Computed values

crystal & space group & system & functional & remark & E_b (Cl_O^{+} + N_O^{3+} → (Cl_O–N_O)^{4+}, positive if bound) [eV] \\
\hline
β-Ga2O3 & C2/m, no. 12 & defect pair of a N substitutional on O and a Cl substitutional on O & PBE0 & Cl_O–N_O(+4) may not be converged & -1.59 \\